Simulation summary

SevenNet-0 (machine-learned potential) predicts that BaSrScFeO6 [F-43m] (remark: not the ground state) has an elastic constant C11 of 41.04 GPa, an elastic constant C12 of 153.6 GPa and an elastic constant C44 of 50.77 GPa.
DFT-PBEsol gives tetragonal CdMg2Cu2 intermetallic [I4/mmm] (remark: doubtful: the cell is unstable against strain in DFT) an elastic constant C11 of 30.85 GPa, an elastic constant C12 of 81.96 GPa, an elastic constant C13 of 50.54 GPa, an elastic constant C33 of 105.4 GPa and an elastic constant C44 of -23.85 GPa.
DFT-r2SCAN gives Ba2PH [P4/nmm] (on the lattice of Ba2AsH) an elastic constant C11 of 13.39 GPa, an elastic constant C12 of 62.64 GPa, an elastic constant C13 of 12.22 GPa, an elastic constant C33 of 79.30 GPa and an elastic constant C44 of 9.92 GPa.
DFT-PBEsol predicts that rhombohedral barium lanthanum tantalum sulfide (Ba2LaTaS6) [R-3] (remark: doubtful: the cell is unstable against strain in DFT) has an elastic constant C11 of 101.8 GPa, an elastic constant C12 of 62.59 GPa, an elastic constant C13 of 40.32 GPa, an elastic constant C33 of 77.00 GPa and an elastic constant C44 of 2.64 GPa.
PET-OMat-S (machine-learned potential) gives cubic La2Rh intermetallic [Fm-3m] an elastic constant C11 of 100.8 GPa, an elastic constant C12 of 33.95 GPa and an elastic constant C44 of -6.76 GPa.
PET-OMat-S (machine-learned potential) gives trigonal rubidium silver cobalt chloride (Rb2AgCoCl6) [P-3m1] an elastic constant C11 of 20.05 GPa, an elastic constant C12 of 6.18 GPa, an elastic constant C13 of 0.67 GPa, an elastic constant C33 of 30.79 GPa and an elastic constant C44 of 0.29 GPa.
HSEsol predicts that β-K2SO4-type thallium(I) selenate (remark: it relaxed far from the starting structure; from a calculation that gave no moduli) has an elastic constant C11 of 21.1 GPa, an elastic constant C12 of 11.2 GPa, an elastic constant C13 of 15.2 GPa, an elastic constant C33 of 27.9 GPa, an elastic constant C44 of -0.9 GPa and an elastic constant C66 of 5.3 GPa.
DFT-PBEsol gives tetragonal chromium cobalt germanide (Cr2CoGe) [P4/mmm] (remark: doubtful: the cell is unstable against strain in DFT) an elastic constant C11 of 255.1 GPa, an elastic constant C12 of 302.7 GPa, an elastic constant C13 of 186.4 GPa, an elastic constant C33 of 352.9 GPa and an elastic constant C44 of 118.2 GPa.
PET-OMat-S (machine-learned potential) predicts that hexagonal tantalum zirconium carbide (TaZr2C2) [P6_3/mmc] has an elastic constant C11 of 332.4 GPa, an elastic constant C12 of 77.48 GPa, an elastic constant C13 of 74.89 GPa, an elastic constant C33 of 306.3 GPa and an elastic constant C44 of -85.67 GPa.
PET-MAD-S 1.6 (machine-learned potential) predicts that cubic TaW2Ag intermetallic [Fm-3m] (remark: doubtful: the cell is unstable against strain in DFT) has an elastic constant C11 of 184.8 GPa, an elastic constant C12 of 225.9 GPa and an elastic constant C44 of 109.0 GPa.
PET-MAD-S 1.6 (machine-learned potential) gives HgPbSnSe3 [P3m1] an elastic constant C11 of 59.58 GPa, an elastic constant C12 of 55.39 GPa, an elastic constant C13 of 38.42 GPa, an elastic constant C33 of 69.56 GPa and an elastic constant C44 of -7.07 GPa.
revTPSS gives orthorhombic titanium(III) oxide chloride [Pmmn] (remark: it relaxed far from the starting structure; from a calculation that gave no moduli) an elastic constant C11 of 109 GPa, an elastic constant C12 of -9.7 GPa, an elastic constant C13 of 0.4 GPa, an elastic constant C33 of 1.0 GPa, an elastic constant C44 of -0.1 GPa and an elastic constant C66 of 34.6 GPa.
PET-OMat-S (machine-learned potential) gives rhombohedral ruthenium telluride (Ru3Te2) [R32] an elastic constant C11 of 187.3 GPa, an elastic constant C12 of 144.5 GPa, an elastic constant C13 of 80.19 GPa, an elastic constant C33 of 214.5 GPa and an elastic constant C44 of -157.3 GPa.
MACE-MPA-0 (machine-learned potential) gives trigonal aluminum tin oxide (AlSnO3) [P-31m] an elastic constant C11 of 189.3 GPa, an elastic constant C12 of 78.57 GPa, an elastic constant C13 of 45.29 GPa, an elastic constant C33 of 127.7 GPa and an elastic constant C44 of -10.36 GPa.
RPBE gives trigonal cobalt dibromide [P-3m1] (remark: from a calculation that gave no moduli) an elastic constant C11 of 42.1 GPa, an elastic constant C12 of 15.3 GPa, an elastic constant C13 of 0.6 GPa, an elastic constant C33 of 1.6 GPa, an elastic constant C44 of 0.0 GPa and an elastic constant C66 of 13.4 GPa.
HISS predicts that cubic TiCu3 intermetallic [Pm-3m] (with the lattice vectors of TiPd3) (remark: doubtful) has an elastic constant C11 of 19.22 GPa, an elastic constant C12 of 101.9 GPa and an elastic constant C44 of -60.95 GPa.
PBE+U predicts that barringerite (diiron phosphide) (remark: in the listed cell's axes, as a mean over any domains of the calculated Amm2 structure) has an elastic constant C11 of 156 GPa, an elastic constant C12 of 37.9 GPa, an elastic constant C13 of 48.9 GPa, an elastic constant C33 of 135 GPa, an elastic constant C44 of 51.5 GPa and an elastic constant C66 of 59.2 GPa.
DFT-PBEsol gives tetragonal Ta8Pb intermetallic [I4/mmm] (remark: doubtful: the cell is unstable against strain in DFT) an elastic constant C11 of 191.7 GPa, an elastic constant C12 of 198.8 GPa, an elastic constant C13 of 161.0 GPa, an elastic constant C33 of 260.6 GPa and an elastic constant C44 of 87.49 GPa.